Within the DFT code (rVV10), Si-substituted ATO-type GaPO4 in the H form is found to have an E_bind(NH3) of 144 kJ/mol, an E_bind(H2O) of 86.2 kJ/mol, an E_bind(PH3) of 66.7 kJ/mol and a maximum free sphere diameter D_f of 4.1 angstrom. Ti4CNF4 (P2/m) was studied in DFT (PBEsol), where its ΔH_f equals -2.43 eV atom⁻¹.